formula; symmetry; method; result
Hf7TiO16; P-1; HSE06; "unit cell volume 544.3 Å³; number of formula units Z 2"
Li3Co2RuO6; C2/m; r2SCAN; "unit cell volume 203.8 Å³; number of formula units Z 2; volume per atom 8.490 Å³"